Computed values

Crystal; Symmetry; Theory; Remark; Result
Zn3Sn3Sb4P2; Cm; DFT-PBEsol; doubtful: it relaxed to a cell whose proportions differ from the given one's by over 8%; "unit cell volume (Z = 2) 664.6 Å³; volume per atom 27.69 Å³"
AsSbSTe2; R3m; r2SCAN+rVV10; -; "unit cell volume (hexagonal axes) 415.3 Å³; number of formula units Z 3; volume per atom 27.68 Å³"
CdZnTe2; Pmc2_1; PET-MAD-S 1.6 (machine-learned potential); -; "unit cell volume 253.6 Å³; number of formula units Z 2"
GeSiC2; P-4m2; MACE-MPA-0 (machine-learned potential); -; "unit cell volume 45.73 Å³; number of atoms in the cell 4"
Ca3CdO4; Pm-3m; DFT-r2SCAN; -; "unit cell volume (8 atoms) 108.4 Å³; volume per atom 13.55 Å³"
wurtzite-derived Mg2SbN3; Cmc2_1; PBEsol+D3(BJ); -; "unit cell volume (Z = 4) 317.6 Å³; volume per atom 13.23 Å³"
HfZrMn4; F-43m; DFT-PBEsol; -; "unit cell volume 329.2 Å³; number of atoms in the cell 24; volume per atom 13.72 Å³"
GdFeGa2; Cmmm; PET-OMat-S (machine-learned potential); -; "unit cell volume 307.3 Å³; number of formula units Z 4"
tetragonal Sr2MgWO6; -; PET-OMat-S (machine-learned potential); -; "unit cell volume 257.8 Å³; number of atoms in the cell 20; volume per atom 12.89 Å³"
KLiTaNbO6; C2; DFT-PBE; -; "unit cell volume 285.9 Å³; number of formula units Z 2"
W2Si2O7; C2/m; DFT-HSE06; -; "unit cell volume 252.6 Å³; number of atoms in the cell 22; volume per atom 11.48 Å³"
CuPt-ordered Ga2AsSb; R3m; DFT-PBE; -; "unit cell volume (hexagonal axes) 322.3 Å³; number of formula units Z 3"
Fr3CsH4O4; P1; DFT-PBEsol; -; "unit cell volume 221.2 Å³; number of atoms in the cell 12; volume per atom 18.43 Å³"
PdNiSi; F-43m; DFT-r2SCAN; -; "unit cell volume 171.0 Å³; number of formula units Z 4"
Sc16MnAl47; I4/mmm; DFT-r2SCAN; -; "unit cell volume (Z = 2) 2185 Å³; volume per atom 17.07 Å³"
SiGe; P3m1; Tersoff (force field); -; "unit cell volume 170.2 Å³; number of formula units Z 4"
NaFe2CrS4; P3m1; DFT-r2SCAN; -; "unit cell volume 147.1 Å³; number of atoms in the cell 8"
C12H14CdI2N2; C2/c; r2SCAN+rVV10; -; unit cell volume (124 atoms) 1490 Å³
CsLiHfF6; P312; DFT (LDA); -; "unit cell volume (Z = 1) 152.8 Å³; volume per atom 16.98 Å³"
In3B5N8; P3m1; DFT (LDA); -; "unit cell volume 176.4 Å³; number of formula units Z 1"
RuRh2Ga3; P4/mmm; DFT-PBEsol; -; unit cell volume (Z = 1) 80.23 Å³
HfSnO4; I4_1/amd; DFT-PBEsol; -; "unit cell volume 310.2 Å³; number of formula units Z 4"
SrCa2Ag2Al7; R-3m; DFT-r2SCAN; -; unit cell volume (hexagonal axes, Z = 3) 744.1 Å³
InAlS3; R3c; PET-OMat-S (machine-learned potential); -; "unit cell volume (hexagonal axes) 597.9 Å³; number of formula units Z 6; volume per atom 19.93 Å³"
K2TeS2; Cmc2_1; r2SCAN+rVV10; -; unit cell volume (20 atoms) 573.4 Å³
CsBa2SnS4Cl; P2_1/c; r2SCAN+rVV10; -; "unit cell volume 1104 Å³; number of atoms in the cell 36"
CaPd2SnSi; I4mm; HISS; doubtful: it relaxed to a cell whose proportions differ from the given one's by over 8%; "unit cell volume 199.6 Å³; number of formula units Z 2; volume per atom 19.96 Å³"
MgZrO3; Imma; DFT-HSE06; -; "unit cell volume 235.1 Å³; number of formula units Z 4"
Eu5Si2Sb2; Cmce; PBE+U; -; "unit cell volume 1165 Å³; number of atoms in the cell 36; volume per atom 32.37 Å³"
ScAlN2; R3m; DFT-r2SCAN; -; "unit cell volume (hexagonal axes) 149.5 Å³; number of formula units Z 3; volume per atom 12.46 Å³"
LaPtGe2Sn; I4mm; r2SCAN+SOC; -; "unit cell volume (10 atoms) 221.3 Å³; volume per atom 22.13 Å³"
BaZnSi; P63/mmc; HISS; -; "unit cell volume (Z = 2) 161.8 Å³; volume per atom 26.97 Å³"